First-principles data

With DFT (r2SCAN), we obtain for MgMnPt4Al2 (R-3m) a L* of 77, a colour parameter a* of 7, a CIELAB b* of 10 and a C*$_{ab}$ of 12.